DFT results

| crystal | symmetry | theory | magnetic moment [μB per formula unit] |
|---|---|---|---|
| Mn2(SO4)3 | P-1 | r2SCAN+U+rVV10 | 0.00 |